NaLaSbI [P4/mmm] was studied in PBE+D3, where its cell volume V equals 135.0 Å³ and its number of formula units Z equals 1.